DFT results

According to r2SCAN+D3(BJ)-ATM, YAgSSe [R-3m] has a relative energy E_rel (reference: P21 structure) of 38.49 meV atom⁻¹.